Compound & Symmetry & Functional & Energy above the convex hull [meV/atom] & Cohesive energy [eV/atom] & DOS at the Fermi level [per eV per atom] & Band value of the electronic specific heat coefficient [mJ/(mol K²)] & Calculated density [g/cm^3] & Formation energy with SOC [eV/atom] \\
\hline
LaPtGa$_2$Si & I4mm, #107 & r²SCAN & 0.0 & 4.92 & 0.28 & 3.30 & 8.54 & -0.926 \\
CaPtAuSb$_2$ & P2$_1$/m, #11 & r²SCAN & 110 & 3.92 & 0.26 & 3.05 & 9.47 & -0.653 \\